Ca1 Mn1 N3 Ti1 (No. 59) by r2SCAN => mean atomic volume 12 Å³/atom
As1 Cu1 Pd2 (No. 225) by r2SCAN-L => mean atomic volume 15 Å³/atom
BaCaZn2Sn2 (P-3m1) by PET-OMat-S (machine-learned potential) => mean atomic volume 28 Å³/atom
Ba1 Fe1 O8 S2 (No. 2) by r2SCAN+U => mean atomic volume 14 Å³/atom